First-principles data

BaMg4Zn2 [Cmmm]; DFT (r2SCAN); absorptive part of the interband relative permittivity at 3 eV: 6.5; absorptive part of the interband relative permittivity at 5 eV: 1.7
Y2RhAl [P21/m]; DFT (r2SCAN); absorptive part of the interband relative permittivity at 3 eV: 9.7; absorptive part of the interband relative permittivity at 5 eV: 5.6
La3N2S [P-3m1]; DFT (r2SCAN); absorptive part of the interband relative permittivity at 0.5 eV: 5.4; absorptive part of the interband relative permittivity at 0.75 eV: 26; absorptive part of the interband relative permittivity at 1 eV: 7.0; absorptive part of the interband relative permittivity at 1.25 eV: 2.7; absorptive part of the interband relative permittivity at 1.5 eV: 1.5; absorptive part of the interband relative permittivity at 2 eV: 0.47
La4RhPtBr2 [P2/m]; r²SCAN+rVV10; absorptive part of the interband relative permittivity at 3 eV: 7.8; absorptive part of the interband relative permittivity at 5 eV: 6.8
Hf2BSb [P63/mmc]; DFT (r2SCAN); absorptive part of the interband relative permittivity at 3 eV: 10; absorptive part of the interband relative permittivity at 5 eV: 11
Ba4TeSeI2 [P2/m]; r²SCAN+rVV10; absorptive part of the interband relative permittivity at 3 eV: 0.30; absorptive part of the interband relative permittivity at 5 eV: 3.9
Mg6In5Ga [C2/m]; DFT (r2SCAN); absorptive part of the interband relative permittivity at 3 eV: 8.0; absorptive part of the interband relative permittivity at 5 eV: 1.3
LaAu2InAl [P4/nmm]; DFT (r2SCAN); absorptive part of the interband relative permittivity at 3 eV: 10; absorptive part of the interband relative permittivity at 5 eV: 7.6